crystal	symmetry	case	theory	remark	result
wurtzite AlN	P63mc	interstitial As	r2SCAN with HSE06 band edges	-	unpaired electrons (charge +5) 0.00; unpaired electrons (charge +3) 0.00; unpaired electrons (charge +2) 1; unpaired electrons (charge +1) 0.00; unpaired electrons (charge 0) 1; unpaired electrons (charge -1) 0.00
Ca<sub>4</sub>TiN<sub>4</sub>	P-1	native N interstitial	r2SCAN with HSE06 band edges	-	unpaired electrons (charge +2) 1; unpaired electrons (charge +1) 2; unpaired electrons (charge 0) 1; unpaired electrons (charge -1) 0.00
ordered Ca<sub>3</sub>BiAs<sub>0.5</sub>P<sub>0.5</sub>	P2<sub>1</sub>/c	O substitutional on Bi	r2SCAN+rVV10 with HSE06 band edges	-	unpaired electrons (charge +1) 0.00; unpaired electrons (charge 0) 1
Li<sub>8</sub>Ta<sub>2</sub>O<sub>9</sub>	P-1	Ta antisite on the Li site, atomic position 2i: 0.29, 0.63, 0.05	r2SCAN with HSE06 band edges	further charges may be stable	unpaired electrons (charge +4) 0.00; unpaired electrons (charge +2) 0.00; unpaired electrons (charge 0) 0.00; unpaired electrons (charge -1) 1; unpaired electrons (charge -2) 0.00
CaCuAs	P63/mmc	interstitial Ca	r2SCAN with HSE06 band edges	further charges may be stable	unpaired electrons (charge +2) 0.00; unpaired electrons (charge +1) 1; unpaired electrons (charge 0) 0.00
R-Nb2O5	C2/m	Ti on Nb's site	r2SCAN with HSE06 band edges	further charges may be stable	unpaired electrons (charge +2) 1; unpaired electrons (charge +1) 0.00; unpaired electrons (charge -1) 0.00
Sr<sub>2</sub>CuO<sub>2</sub>Br	R-3m	N substitutional on O	r2SCAN with HSE06 band edges	-	unpaired electrons (charge +1) 2; unpaired electrons (charge 0) 1; unpaired electrons (charge -1) 0.00
K6Na3GaSb4	P63/mmc	Mg on Ga's site	r2SCAN+rVV10 with HSE06 band edges	further charges may be stable	unpaired electrons (charge 0) 1; unpaired electrons (charge -1) 0.00
ordered AgGa<sub>0.5</sub>Al<sub>0.5</sub>Se<sub>2</sub>	I-4	Al vacancy	r2SCAN+rVV10 with HSE06 band edges	-	unpaired electrons (charge +2) 1; unpaired electrons (charge +1) 0.00; unpaired electrons (charge 0) 1; unpaired electrons (charge -1) 2; unpaired electrons (charge -2) 1; unpaired electrons (charge -3) 0.00
B-tantala	C2/c	Pt substitutional on Ta	r2SCAN with HSE06 band edges	-	unpaired electrons (charge +2) 3; unpaired electrons (charge +1) 2; unpaired electrons (charge 0) 1; unpaired electrons (charge -1) 0.00; unpaired electrons (charge -2) 1; unpaired electrons (charge -3) 0.00
Ba<sub>2</sub>OTe	P4/nmm	N substitutional on O	r2SCAN+rVV10 with HSE06 band edges	-	unpaired electrons (charge +2) 1; unpaired electrons (charge +1) 0.00; unpaired electrons (charge 0) 1; unpaired electrons (charge -1) 0.00
ZnTaO<sub>3</sub>F	P-1	O vacancy, atomic position 2i: 0.24, 0.31, 0.5	r2SCAN with HSE06 band edges	further charges may be stable	unpaired electrons (charge +2) 0.00; unpaired electrons (charge 0) 0.00; unpaired electrons (charge -1) 1